Calculated properties

Task: estimate the HSE06 result for Sr3SnTe4 in P4/mmm.
Answer: high-frequency dielectric constant 9.63, index of refraction (n) 3.10, n_max − n_min 0.662, below-bandgap Fresnel reflectance 0.263 and electronic part of the polarisability (αel) 50.8 Å³ per formula unit

Q: What does HSE06 give for LiVSi2O6 pyroxene?
A: The high-frequency dielectric constant is 3.09, the index of refraction (n) is 1.76, the n_max − n_min is 0.056, the below-bandgap Fresnel reflectance is 0.076 and the electronic part of the polarisability (αel) is 10.2 Å³ per formula unit.

Q: What does r2SCAN and r2SCAN+rVV10 give for Bi2Sn2S5 in P-3m1?
A: The high-frequency dielectric constant is 16.6, the ionic part of the relative permittivity is 200, the index of refraction (n) is 4.07, the n_max − n_min is 0.942, the below-bandgap Fresnel reflectance is 0.367 and the electronic part of the polarisability (αel) is 45.6 Å³ per formula unit.

Q: What does r2SCAN+U and HSE06 give for NiAlW2O8 in P1?
A: The high-frequency dielectric constant is 5.41, the ionic part of the relative permittivity is 12.1, the index of refraction (n) is 2.33, the n_max − n_min is 0.221, the below-bandgap Fresnel reflectance is 0.159 and the electronic part of the polarisability (αel) is 17.6 Å³ per formula unit.

Q: What does r²SCAN give for Mg4Sb2O in I4/mmm?
A: The high-frequency dielectric constant is 9.94, the ionic part of the relative permittivity is 15.9, the index of refraction (n) is 3.15, the n_max − n_min is 0.071, the below-bandgap Fresnel reflectance is 0.269 and the electronic part of the polarisability (αel) is 24.0 Å³ per formula unit.

Task: estimate the HSE06 result for hexagonal diamond elemental silicon in P63/mmc.
Answer: high-frequency dielectric constant 11.2, index of refraction (n) 3.34, n_max − n_min 0.122, below-bandgap Fresnel reflectance 0.291 and electronic part of the polarisability (αel) 3.72 Å³ per formula unit
Measurements on Si (Fd-3m) find a refractive index of 3.42 (infrared). Measurements on Si (diamond, Fd-3m) find an electronic permittivity of 11.7 (300 K).

Task: estimate the r2SCAN and HSE06 result for EuTaO4 in C2/c.
Answer: high-frequency dielectric constant 4.23, ionic part of the relative permittivity 14.6, index of refraction (n) 2.06, n_max − n_min 0.100, below-bandgap Fresnel reflectance 0.120 and electronic part of the polarisability (αel) 9.45 Å³ per formula unit

Q: What does r²SCAN give for Ca2HfZrN4 in I-4m2?
A: The high-frequency dielectric constant is 9.34, the frequency of the lowest-lying optical mode is -209 cm-1 and the max. Gamma-point phonon frequency (incl. LO/TO splitting) is 638 cm-1.

Task: estimate the HSE06 result for lithium orthoantimonate in P2/c.
Answer: high-frequency dielectric constant 3.21, index of refraction (n) 1.79, n_max − n_min 0.106, below-bandgap Fresnel reflectance 0.080 and electronic part of the polarisability (αel) 7.62 Å³ per formula unit

Q: What does HSE06 give for Na2ZnAlF7 in Imma?
A: The high-frequency dielectric constant is 1.91, the index of refraction (n) is 1.38, the n_max − n_min is 0.004, the below-bandgap Fresnel reflectance is 0.026 and the electronic part of the polarisability (αel) is 7.29 Å³ per formula unit.

Task: estimate the HSE06 result for Cd4Al6O12Te in I-43m.
Answer: high-frequency dielectric constant 3.15, index of refraction (n) 1.77, n_max − n_min 0.000, below-bandgap Fresnel reflectance 0.078 and electronic part of the polarisability (αel) 36.0 Å³ per formula unit

Q: What does HSE06 give for Ca3Ta2O8 in C2/c?
A: The high-frequency dielectric constant is 3.38, the index of refraction (n) is 1.84, the n_max − n_min is 0.009, the below-bandgap Fresnel reflectance is 0.087 and the electronic part of the polarisability (αel) is 19.3 Å³ per formula unit.

Task: estimate the r²SCAN result for SnTa2MoSe3S3 in P63.
Answer: high-frequency dielectric constant 13.15, frequency of the lowest-lying optical mode 28 cm-1, max. Gamma-point phonon frequency (incl. LO/TO splitting) 380 cm-1, refractive index for light polarised along the slowest principal axis 3.83 and average Mo BEC -3.08 e

Task: estimate the r2SCAN+U and HSE06 result for SrCoRuO5 in C2/c.
Answer: high-frequency dielectric constant 7.03, ionic part of the relative permittivity 30.0, index of refraction (n) 2.65, n_max − n_min 0.163, below-bandgap Fresnel reflectance 0.205 and electronic part of the polarisability (αel) 16.4 Å³ per formula unit

Task: estimate the HSE06 result for Li3Ba2NbN4 in C2/c.
Answer: high-frequency dielectric constant 5.24, index of refraction (n) 2.29, n_max − n_min 0.044, below-bandgap Fresnel reflectance 0.154 and electronic part of the polarisability (αel) 21.5 Å³ per formula unit

Q: What does r2SCAN+U and HSE06 give for Cs2CrF6 in Fm-3m?
A: The high-frequency dielectric constant is 2.15, the ionic part of the relative permittivity is 3.09, the index of refraction (n) is 1.47, the n_max − n_min is 0.000, the below-bandgap Fresnel reflectance is 0.036 and the electronic part of the polarisability (αel) is 11.9 Å³ per formula unit.

Q: What does HSE06 give for KBiO2 in C2/c?
A: The high-frequency dielectric constant is 3.77, the index of refraction (n) is 1.94, the n_max − n_min is 0.291, the below-bandgap Fresnel reflectance is 0.102 and the electronic part of the polarisability (αel) is 8.76 Å³ per formula unit.

Task: estimate the r²SCAN result for NaTbO2 in I41/amd.
Answer: high-frequency dielectric constant 3.54, ionic part of the relative permittivity 15.7, index of refraction (n) 1.88, n_max − n_min 0.019, below-bandgap Fresnel reflectance 0.094 and electronic part of the polarisability (αel) 6.02 Å³ per formula unit

Q: What does HSE06 give for clinopyroxene magnesium metagermanate in C2/c?
A: The high-frequency dielectric constant is 3.07, the index of refraction (n) is 1.75, the n_max − n_min is 0.033, the below-bandgap Fresnel reflectance is 0.075 and the electronic part of the polarisability (αel) is 5.30 Å³ per formula unit.
In the lab, MgGeO3 (phase not stated) shows a refractive index of 1.759 (at 589 nm, greatest principal value).

Q: What does r2SCAN+U and HSE06 give for CaFe4(PO4)4 in P1?
A: The high-frequency dielectric constant is 2.60, the ionic part of the relative permittivity is 3.84, the index of refraction (n) is 1.61, the n_max − n_min is 0.060, the below-bandgap Fresnel reflectance is 0.055 and the electronic part of the polarisability (αel) is 31.9 Å³ per formula unit.

Task: estimate the r2SCAN and r2SCAN+rVV10 result for KErS2 in R-3m.
Answer: high-frequency dielectric constant 4.49, ionic part of the relative permittivity 6.26, index of refraction (n) 2.12, n_max − n_min 0.247, below-bandgap Fresnel reflectance 0.129 and electronic part of the polarisability (αel) 12.8 Å³ per formula unit

Task: estimate the HSE06 result for La3AgGeS7 in P63.
Answer: high-frequency dielectric constant 6.31, index of refraction (n) 2.51, n_max − n_min 0.006, below-bandgap Fresnel reflectance 0.185 and electronic part of the polarisability (αel) 42.8 Å³ per formula unit

Task: estimate the r²SCAN result for barium metaniobate in Pbam.
Answer: high-frequency dielectric constant 4.86, ionic part of the relative permittivity 90.7, index of refraction (n) 2.20, n_max − n_min 0.281, below-bandgap Fresnel reflectance 0.141 and electronic part of the polarisability (αel) 16.8 Å³ per formula unit

Q: What does HSE06 give for InSb2S4Cl in C2/m?
A: The high-frequency dielectric constant is 8.10, the index of refraction (n) is 2.85, the n_max − n_min is 0.735, the below-bandgap Fresnel reflectance is 0.230 and the electronic part of the polarisability (αel) is 32.7 Å³ per formula unit.